At the r2SCAN level, the Rh-Ir compound Rh3Ir (space group Pm-3m) shows a unit cell volume of 55.31 Å³ and a number of atoms in the cell of 4.
At the MACE-MPA-0+D3(BJ) (machine-learned potential) level, LaYSc2O6 (lanthanum yttrium scandium oxide) (space group P-3m1) shows a unit cell volume (Z = 1) of 142.7 Å³.
At the r2SCAN level, the Cu-Zn compound CuZn3 (space group Cmcm) shows a unit cell volume (Z = 4) of 210.9 Å³.
At the r2SCAN level, Al2Ga2PAsSb2 (space group Amm2) shows a unit cell volume (16 atoms) of 403.1 Å³.
At the r2SCAN level, the Ca-Bi compound CaBi2 (space group Cmcm) shows a unit cell volume (12 atoms) of 375.2 Å³.
At the r2SCAN+SOC level, MgPdPtGe2 (magnesium palladium platinum germanide) (space group I-4m2) shows a unit cell volume of 179.2 Å³, a number of atoms in the cell of 10 and a volume per atom of 17.92 Å³.
According to HSE06, the Au-Cu compound Au3Cu (space group P4/mmm) has a unit cell volume (4 atoms) of 64.78 Å³.
According to PET-OMat-S (machine-learned potential), PbCd4Te5 (lead cadmium telluride) (space group Imm2) has a unit cell volume of 773.7 Å³, a number of atoms in the cell of 20 and a volume per atom of 38.69 Å³.
At the PBEsol level, the La-Pt-Mg compound LaPt2Mg2 (space group P4/mmm) shows a unit cell volume of 104.1 Å³, a number of atoms in the cell of 5 and a volume per atom of 20.82 Å³.
According to HSE06, Lu2Mn3NiGe4 (space group C222) (remark: doubtful) has a unit cell volume of 355.2 Å³ and a number of atoms in the cell of 20.
At the r2SCAN level, PdAlO4 (space group Cmmm) shows a unit cell volume of 117.8 Å³ and a number of formula units Z of 2.
At the r2SCAN level, CaIrZnGa (space group Cmc21) shows a unit cell volume (16 atoms) of 305.6 Å³.
At the r2SCAN level, Mg2CdTeSe2 (space group P2_1) shows a unit cell volume (Z = 2) of 352.3 Å³ and a volume per atom of 29.36 Å³.
At the r2SCAN level, the Ti-Pt-Au compound TiPtAu7 (space group Imm2) shows a unit cell volume of 309.0 Å³ and a number of atoms in the cell of 18.
According to r2SCAN, MgAl10O16 (space group R3m) has a unit cell volume (hexagonal axes) of 752.5 Å³ and a number of atoms in the cell of 81.
At the r2SCAN level, La2Ir3ZnSb4 (lanthanum iridium zinc antimonide) (space group P-4m2) shows a unit cell volume of 222.6 Å³ and a number of atoms in the cell of 10.
According to PBEsol, 2H-YCuO2 has a unit cell volume (8 atoms) of 120.4 Å³.
At the r2SCAN level, CsGaS3 (space group P21/c) shows a unit cell volume (20 atoms) of 597.0 Å³.
According to r2SCAN, Ti6IrPd (space group Pm-3) has a unit cell volume of 127.1 Å³ and a number of formula units Z of 1.
At the PBEsol level, Sr4Ag3As3I2 (space group R3m) shows a unit cell volume (hexagonal axes, Z = 3) of 1041 Å³.
According to MS2, Hf2PdN (hafnium palladium nitride) (space group P6_3/mmc) has a unit cell volume (8 atoms) of 118.7 Å³ and a volume per atom of 14.83 Å³.
According to r2SCAN+rVV10, CsLuZnSe3 (space group Cmcm) has a unit cell volume (24 atoms) of 689.8 Å³ and a volume per atom of 28.74 Å³.
According to r2SCAN, L12 Cu3Al (space group Pm-3m) has a unit cell volume (4 atoms) of 48.16 Å³ and a volume per atom of 12.04 Å³.
According to HSE06, the Sc-Cu compound Sc3Cu2 (space group P-3m1) has a unit cell volume of 99.90 Å³, a number of formula units Z of 1 and a volume per atom of 19.98 Å³.
At the LDA level, AlB2-type ScB2 shows a unit cell volume (Z = 1) of 28.64 Å³.
According to MACE-MPA-0 (machine-learned potential), the Nb-W-Ru-Ni compound NbWRuNi5 (space group Pmm2) has a unit cell volume (Z = 1) of 101.5 Å³.
According to PBEsol, MnTe (manganese telluride) (space group P6_3/mmc) has a unit cell volume (Z = 2) of 84.52 Å³.
At the HSE06+D3(BJ) level, TaNb2Se6H3 (space group Cm) shows a unit cell volume (Z = 2) of 374.1 Å³ and a volume per atom of 15.59 Å³.
At the GFN1-xTB (tight binding) level, Co3GeSi4 (space group R3) shows a unit cell volume (hexagonal axes) of 313.7 Å³ and a number of atoms in the cell of 24.
At the r2SCAN+rVV10 level, HfMoS4 (hafnium molybdenum sulfide) (space group P-6m2) shows a unit cell volume (6 atoms) of 119.8 Å³.
At the PBEsol level, fluorite-type CoSi2 (space group Fm-3m) shows a unit cell volume (12 atoms) of 149.9 Å³.
At the PET-OMAD-S (machine-learned potential) level, AlGaSb2 (aluminum gallium antimonide) (space group P-4m2) shows a unit cell volume of 115.3 Å³, a number of formula units Z of 1 and a volume per atom of 28.83 Å³.